Calculated properties

CaF2 in Fm-3m
functional: BEEF-vdW
volume of the conventional unit cell: 172.8 Å³
number of formula units Z: 4

BaCaCuO3 in #12
functional: SevenNet-l3i5 (machine-learned potential)
volume of the conventional unit cell: 362.7 Å³
number of formula units Z: 4

Li2La2Pr4Ga in I4/mmm
functional: PBEsol
volume of the conventional unit cell (Z = 2): 522.7 Å³
volume per atom: 29.04 Å³

Nb4InC2P in P-6m2
functional: r2SCAN
volume of the conventional unit cell (8 atoms): 118.4 Å³

Cd2AsCl in #156
functional: PBE
volume of the conventional unit cell: 125.3 Å³
number of formula units Z: 1
volume per atom: 31.32 Å³

YZrIr2Al in #22
functional: MACE-MPA-0 (machine-learned potential)
volume of the conventional unit cell (Z = 4): 397.8 Å³

LiCd2GaSe4 in #121
functional: MACE-MPA-0 (machine-learned potential)
volume of the conventional unit cell: 434.2 Å³
number of atoms in the cell: 16
volume per atom: 27.14 Å³

V7AlN2 in #225
functional: PET-MAD-S 1.6 (machine-learned potential)
volume of the conventional unit cell (40 atoms): 481.0 Å³

CuIn2GeO6 in #38
functional: r2SCAN
volume of the conventional unit cell: 691.2 Å³
number of atoms in the cell: 60
volume per atom: 11.52 Å³

PdNiSi in #189
functional: PBE
volume of the conventional unit cell (Z = 3): 114.9 Å³
volume per atom: 12.77 Å³

C3H20N4S10 in #42
functional: rVV10
volume of the conventional unit cell: 2035 Å³
number of atoms in the cell: 148
volume per atom: 13.75 Å³

Ca2ZnNBi in #123
functional: TM
volume of the conventional unit cell (5 atoms): 101.6 Å³

Ca2Rh3Cd in #166
functional: PET-OMat-S (machine-learned potential)
volume of the conventional unit cell (hexagonal axes): 350.9 Å³
number of atoms in the cell: 18

La2Cu3O6 in #35
functional: r2SCAN+U+rVV10
volume of the conventional unit cell (Z = 4): 634.0 Å³
volume per atom: 14.41 Å³

Li2RhScO4 in P-3m1
functional: SCAN
remark: doubtful: the cell isn't fully relaxed
volume of the conventional unit cell (Z = 1): 96.88 Å³

LaY2S3 in #164
functional: r2SCAN
volume of the conventional unit cell (Z = 1): 135.1 Å³

Ba2CaMnSe4 in #11
functional: r2SCAN
volume of the conventional unit cell: 2371 Å³
number of formula units Z: 10
volume per atom: 29.64 Å³

SrZnSb in #12
functional: r2SCAN
volume of the conventional unit cell (12 atoms): 355.3 Å³

LaZr2Pd2 in I4/mmm
functional: PET-OMat-S (machine-learned potential)
volume of the conventional unit cell (10 atoms): 238.5 Å³

TiTa2Fe8Al in R3m
functional: r2SCAN
volume of the conventional unit cell (hexagonal axes, Z = 3): 470.9 Å³

α-GeSe in Pnma
functional: LDA
volume of the conventional unit cell (8 atoms): 174.1 Å³

Cd4Se3Te in #8
functional: LDA
volume of the conventional unit cell (16 atoms): 463.7 Å³

Zr2TaAl in #47
functional: r2SCAN
volume of the conventional unit cell (Z = 1): 79.84 Å³

Au2HgSiTe4 in #121
functional: PBEsol
volume of the conventional unit cell: 483.9 Å³
number of formula units Z: 2

EuTiO3Cl in C2/m
functional: r2SCAN
volume of the conventional unit cell: 369.6 Å³
number of formula units Z: 4
volume per atom: 15.40 Å³

MgIn2GeO6 in R3
functional: PBEsol
volume of the conventional unit cell (hexagonal axes, Z = 3): 331.8 Å³

normal spinel MgIn2O4
functional: MACE-MPA-0+D3(BJ) (machine-learned potential)
volume of the conventional unit cell (Z = 8): 721.8 Å³

Zr2SiN4 in #11
functional: r2SCAN
volume of the conventional unit cell: 345.2 Å³
number of formula units Z: 4
volume per atom: 12.33 Å³

GeO2 in #56
functional: rigid-ion Morse (force field)
volume of the conventional unit cell: 406.7 Å³
number of atoms in the cell: 24

Ta2VO6 in #60
functional: r2SCAN+U
volume of the conventional unit cell (36 atoms): 417.6 Å³

Cs2Zn2SbP in P-6m2
functional: TPSS
volume of the conventional unit cell: 195.6 Å³
number of formula units Z: 1

Ti2VCN2 in I4/mmm
functional: r2SCAN
volume of the conventional unit cell (Z = 2): 112.0 Å³
volume per atom: 9.334 Å³